First-principles data

compound	space group	system	theory	remark	result
Cr2MnGeS6	R3, no. 146	-	DFT-r2SCAN	-	saturation magnetisation μ_0M_s 0.066 T
CuCo5	P2/m, no. 10	-3% isotropic strain within the (010) plane	PET-OMat-S (machine-learned potential)	-	average volume per atom 10.6 Å^3/atom
AgCu2AlSe4	I-42m	-	DFT-r2SCAN	-	g(EF) 0.80 per eV per atom
zinc-blende Ge0.5Si0.5	-	Cu incorporated on the Ge sublattice (CuGe)	r²SCAN with HSE06 band edges	further charges may be stable	(0/1-) level relative to the valence band maximum 0.03 eV; (0/1-) level's depth below the conduction band minimum 1.07 eV; (1-/2-) level relative to the valence band maximum 0.83 eV; (1-/2-) level's depth below the conduction band minimum 0.27 eV
Mg2Ge3	C2/m, no. 12	-	DFT-r2SCAN	-	formation energy 0.10 eV/atom
Al4HgAs4Se	R3m, no. 160	-	r²SCAN0	-	computed direct band gap 2.813 eV
In2Ga2SeTe3	R3m	-	SevenNet-l3i5 (machine-learned potential)	-	Voigt–Reuss–Hill shear modulus 19.26 GPa; Hill Young's modulus EH 49.99 GPa; elastic stiffness coefficient c11 66.39 GPa; elastic stiffness coefficient c12 27.82 GPa; elastic stiffness coefficient c13 30.93 GPa; elastic stiffness coefficient c33 59.19 GPa
RuFeYB2	I-4m2, no. 119	-	DFT-r2SCAN	-	volume-specific absorption cross-section σ_abs/V of a small sphere in H₂O (400–700 nm) 14 μm²/μm³; volume-specific absorption cross-section σ_abs/V of a small sphere in H₂O (700–1350 nm) 6.8 μm²/μm³
ZrZn5Ga	P4/mmm	-	DFT-PBEsol	-	bulk modulus B 84 GPa
NiSrGe2 (001)	Cmcm, no. 63	film thickness 8.3 Å	DFT-r2SCAN	-	⟨dNN⟩ 2.594 Å; vertical distance between the film's topmost and bottommost nuclei 6.576 Å; closest atom–atom distance 2.323 Å
RuNbAs	F-43m, no. 216	-	DFT-r2SCAN	-	computed bandgap energy 0.57 eV
InZn3Au5	P63/mcm, no. 193	-	DFT-r2SCAN	-	mean Bader basin volume V_Bader of Au 20.2 Å^3; mean Bader basin volume V_Bader of Zn 11.8 Å^3; mean Bader basin volume V_Bader of In 16.1 Å^3
PtRh2MgB	P4/mmm, no. 123	-	SevenNet-l3i5 (machine-learned potential)	-	average volume per atom 14.2 Å^3/atom
SrAu2S4O16	C2/c, no. 15	-	DFT-r2SCAN	-	46 component of the elastic stiffness tensor in Voigt notation 2.4 GPa
Mg4Ba	I4/mmm, no. 139	-	DFT-r2SCAN	-	plasma energy ħω_p 4.22 eV; rms electron group velocity at EF 6.41 ×10⁵ m/s; product of resistivity and mean free path 19.3 ×10⁻¹⁶ Ω m²; lowest Drude plasma frequency 3.99 eV; largest intraband plasma frequency 4.33 eV; ρλ along the most favorable axis 18.6 ×10⁻¹⁶ Ω m²
V2UNa3S6	C2/m, no. 12	-	DFT-r2SCAN	-	hull distance 0.0 meV/atom; E_coh 4.53 eV/atom; density 4.21 g/cc; formation energy with SOC -1.557 eV/atom